cubic YMnCo4 (space group F-43m) was studied in LDA+U, where its total magnetic moment per formula unit equals 7.74 μB.